Calculated properties

hybrid DFT (HSE06) gives a magnesium–tin defect pair (Mg(Ga)–Sn(Ga)) in cubic gallium monoarsenide (remark: shallow levels aren't counted) a charge state stable across the entire band gap of 0 e.